Calculated properties

| compound | space group | functional | result |
|---|---|---|---|
| CaAu₆Zn₆ | P6/mmm | r2SCAN | resistivity times mean free path along worst axis 17.1 ×10⁻¹⁶ Ω m² |
| FePd₆Zn₂ | P4₂/mnm | r2SCAN | resistivity times mean free path along worst axis 15.5 ×10⁻¹⁶ Ω m²; spin polarisation of current 49 % |